First-principles data

Q: What does r²SCAN+rVV10 give for monoclinic Tl3Ba2USe6 (C2/m)?
A: The effective mass of electrons is 4.70 mₑ.

Q: What does DFT (r2SCAN) give for rhombohedral Sc2Zn16In (R3m)?
A: The volume-normalised absorption cross-section of a small spherical particle in water over 400–700 nm is 7.8 μm²/μm³ and the volume-normalised absorption cross-section of a small spherical particle in water over 700–1350 nm is 3.9 μm²/μm³.